{"compound": "hafnia", "space_group": "C2/m", "method": "PET-OMat-S (machine-learned potential)", "cell volume (Z = 8) [Å³]": 351.7}
{"compound": "Ru3W", "space_group": "Imm2", "method": "GGA-PBEsol", "unit cell volume [Å³]": 111.3, "number of formula units Z": 2, "volume per atom [Å³]": 13.91}
{"compound": "GeS2", "space_group": "Fd-3m", "method": "MS-PBEl", "unit cell volume [Å³]": 963.5, "number of formula units Z": 16}
{"compound": "rock-salt zirconium carbide", "space_group": "Fm-3m", "method": "LDA", "conventional cell volume [Å³]": 100.0, "number of formula units Z": 4}